Calculated properties

When tin-119 Mössbauer spectra of Y$_{6}$SnTe$_{3}$S$_{2}$ (space group C2/m) is calculated with r2SCAN+rVV10, the Sn IS vs. CaSnO$_{3}$ or SnO$_{2}$ is 1.88 mm/s and the QS(Sn) is -0.06 mm/s.
When p-type conduction in 3R-CaSi$_{2}$ (space group R$\bar{3}$m) is calculated with r2SCAN with spin–orbit coupling (remark: The undoped crystal's own electrons and holes change the coefficient by 10 μV/K or more up to 10²⁰ per cm³ at 300 K, up to 10²¹ at 600 K and up to 10²¹ at 900 K, and the second set's often at heavier doping and lower temperature too. Those values, of which some even have their sign reversed, hang on the overlap, and on giving electrons and holes the same relaxation time. r2SCAN can close a real gap), the thermopower at 900 K for a doping level of 1e+18 cm⁻³ is -61 uV/K, the thermopower at 900 K for a doping level of 1e+19 cm⁻³ is -61 uV/K, the thermopower at 900 K for a doping level of 1e+20 cm⁻³ is -58 uV/K and the thermopower at 900 K for a doping level of 1e+21 cm⁻³ is -1 uV/K.
When YZn$_{3}$ (space group Pnma) is calculated with r²SCAN, the yttrium 4d occupation number per atom is 2.8, the centre of gravity of the occupied Y 4d states with respect to the Fermi energy is -1.97 eV, the zinc 3d occupation number per atom is 10 and the centre of gravity of the occupied Zn 3d states with respect to the Fermi energy is -7.31 eV.
We ran HSE06 on magnesium incorporated on the gallium sublattice ($\mathrm{Mg_{Ga}}$) in alpha-AgGaO$_{2}$ (space group R$\bar{3}$m) and found that its ε(0/-) − E$_{v}$ is 0.09 eV and its E$_{c}$ − ε(0/-) is 1.93 eV.
When Rb3LaSm2Te6 (space group C2/m) is calculated with r2SCAN+rVV10, the valence-band separation E$_{v1}$ − E$_{v2}$ is 0.00 eV.
When orthorhombic CaGe$_{2}$O$_{5}$ is calculated with r²SCAN, the principal EFG component V$_{zz}$ at the Ca site is -2.06 ×10²¹ V/m², the asymmetry parameter η of the Ca EFG tensor is 0.65, the abs(C$_{Q}$) for Ca is 2.03 MHz and the highest zero-field quadrupole resonance frequency of the Ca nuclei is 0.416 MHz.
When CaS$_{2}$ (space group Immm) is calculated with LDA (remark: doubtful: differences from other cells or methods may come from unequal k-meshes, smearings or other settings), the lowest q = 0 optical phonon frequency ν$_{opt}$ (minus sign if imaginary) is 114.4 cm^-1.
We ran r²SCAN on Ni2AuIn (space group P4/mmm) and found that its interband contribution to ε$_{2}$ at 3 eV is 11 and its interband contribution to ε$_{2}$ at 5 eV is 8.3.
When the (001) surface plane of Cu$_{2}$V$_{2}$O$_{7}$ (space group C2) is calculated with r2SCAN+U+rVV10, the γ$_{surf}$ is 0.32 J/m².
We ran r2SCAN+rVV10 on monolayer GeS in contact with IrTe$_{2}$ and found that its work of adhesion W$_{adh}$ for rigid separation is 0.354 J/m², its monolayer–substrate separation is 3.19 Å, its contact work function is 5.09 eV and its change in vacuum level upon adsorption of the 2D material is -0.206 eV.
We ran r2SCAN+rVV10 on BaSn$_{4}$Te$_{5}$ (space group Immm) and found that its formation enthalpy is -0.60 eV/atom.
When Cu$_{2}$SiTe$_{2}$Se (space group Cmc2$_{1}$) is calculated with r²SCAN, the α$_{e}$ is 0.142, the conduction-band polaron binding energy is 4.6 meV, the electron polaron effective mass is 0.47 m0, the hole Fröhlich parameter α$_{h}$ is 0.161, the polaron binding energy for holes is 5.2 meV and the hole-polaron mass m$_{pol}$ is 0.58 m0.